With DFT (r2SCAN), we obtain for rhombohedral Li<sub>4</sub>Sn<sub>3</sub>O<sub>8</sub> [R-3m] an ab-plane hole mass of 9.8 m_0 and an effective hole mass along the crystallographic c axis of 2.7 m_0. With r2SCAN+rVV10, we obtain for hexagonal Cs<sub>2</sub>CuH<sub>3</sub> [P6<sub>3</sub>/mmc] an ab-plane hole mass of 1.0 m_0 and an effective hole mass along the crystallographic c axis of 1.9 m_0. Calculations on triclinic V<sub>2</sub>O<sub>3</sub>F<sub>3</sub> [P1] with r2SCAN+U yield a m<sub>h</sub>* at 12° from [1−10] of 17 m_0 and a m<sub>h</sub>* at 11° from [11−1] of 27 m_0. Calculations on CsNaBi [P-1] with r2SCAN+rVV10 yield a m<sub>h</sub>* at 9° from [1−10] of 0.63 m_0, a hole mass 12° off the ab-plane normal of 2.5 m_0 and a m<sub>h</sub>* at 8° from [110] of 3.9 m_0.